## 1T-silicon ditelluride
HSE06, intrinsic part, bands filled at 300 K results
HSE06 SHC: 95 ħ/e S/cm
HSE06 spin Hall conductivity with spin polarization parallel to the spin current: 57 ħ/e S/cm